First-principles data

formula & space group & method & result \\
\hline
C$_{20}$H$_{12}$Br$_5$I & P$\bar{1}$, no. 2 & r²SCAN+rVV10 & volume of the conventional unit cell (Z = 2) 1053 Å³; volume per atom 13.86 Å³ \\
SnSiGe$_4$C$_2$ & Pm, no. 6 & PET-OMat-S (machine-learned potential) & volume of the conventional unit cell 136.9 Å³; number of formula units Z 1 \\
Cu2TlGaS4 & I-4 & DFT-LDA & volume of the conventional unit cell 311.2 Å³; number of atoms in the cell 16; volume per atom 19.45 Å³ \\
Si$_5$Ge$_6$C & P3m1, no. 156 & GFN1-xTB (tight binding) & volume of the conventional unit cell 258.0 Å³; number of atoms in the cell 12; volume per atom 21.50 Å³ \\